Computed values

delafossite AgScO2 [R-3m]
functional: Boltzmann equation in the hybrid HSE06
anisotropy factor κ_lat(max)/κ_lat(min) at T = 300 K from the BTE with the HSE06 hybrid functional: 1.47
lowest directional lattice thermal conductivity at 300 K from the Boltzmann transport equation with HSE06: 21.70 W m-1 K-1
mean relative phonon linewidth at 300 K (HSE06): 2.0 %
direction-averaged lattice thermal conductivity κ_lat at 300 K from the HSE06 phonon BTE: 25.12 W m-1 K-1